Computed values

We ran r²SCAN on LiAu3Sn4 in P6_3mc, No. 186 and found that its interband part of Im ε(ω) at a photon energy of 0.5 eV is 74, its interband part of Im ε(ω) at a photon energy of 0.75 eV is 91, its interband part of Im ε(ω) at a photon energy of 1 eV is 50, its interband part of Im ε(ω) at a photon energy of 1.25 eV is 50, its interband part of Im ε(ω) at a photon energy of 1.5 eV is 42 and its interband part of Im ε(ω) at a photon energy of 2 eV is 29.